Simulation summary

At the r²SCAN+rVV10 level, C16H24Br2O8 in P-1, No. 2 shows an energy above the ground-state hull of 201 meV per atom, an energy of cohesion of 4.50 eV/atom and a mass density of 1.78 g/cm³.

At the r²SCAN level, Ac2MnPuS6 in R-3, No. 148 shows an energy above the ground-state hull of 88 meV per atom, an energy of cohesion of 5.12 eV/atom, a mass density of 6.25 g/cm³ and an energy of formation including the spin-orbit interaction of -1.998 eV/atom.

At the r²SCAN level, ZrAuGa in F-43m, No. 216 shows an energy above the ground-state hull of 31 meV per atom, an energy of cohesion of 4.63 eV/atom, a mass density of 9.67 g/cm³ and an energy of formation including the spin-orbit interaction of -0.692 eV/atom.

According to r²SCAN+rVV10, CsRbPdCl4 in Pmmm, No. 47 has an energy above the ground-state hull of 9 meV per atom, an energy of cohesion of 3.29 eV/atom and a mass density of 3.29 g/cm³.